Computed values

| crystal | symmetry | case | method | remark | magnetic moment per atom [μB/atom] |
|---|---|---|---|---|---|
| Mn3WB8 | Fmmm | - | r2SCAN+rVV10 | - | 0.8 |
| ZrTiPbO2 | Cmcm | - | LDA (VWN) | - | 0.1 |
| Hf2TiAl | Fm-3m | - | PBEsol+SOC | - | 0.4 |
| YRuO4 | P2/c | - | r2SCAN+rVV10 | - | 0.0 |
| La3Co4 | Immm | - | r2SCAN | - | 0.0 |
| CrTeI | P21/m | - | r2SCAN+rVV10 | - | 0.0 |
| La2CoGe2 | C2/m | - | r2SCAN | - | 0.0 |
| (010) Sr2InReO6 surface | P21/c | 11.5 Å film | HSE06 | doubtful: two programs disagree under PBEsol | 0.2 |